{"formula": "In0.5Ga0.5Sb/In0.375Al0.1875Ga0.4375Sb on In0.25Al0.75Sb(001)", "xc": "HSE06+SOC", "conduction band offset Ec(second layer) − Ec(first layer) [eV]": 0.168, "valence band offset Ev(first layer) − Ev(second layer) [eV]": 0.107, "calculated energy gap of the first layer [eV]": 0.271, "calculated energy gap of the second layer [eV]": 0.546}